Calculated properties

Q: What does r2SCAN+rVV10 give for two-layer ZrTeSe4?
A: The normal stiffness is 50.3 GPa/nm, the shear stiffness is 14.5 GPa/nm and the gap between the layers' outermost nuclei is 2.988 Å.

Task: estimate the r2SCAN+rVV10 result for bilayer LiSbO2 (remark: this method failed a lab check: normal stiffness).
Answer: normal stiffness 48.0 GPa/nm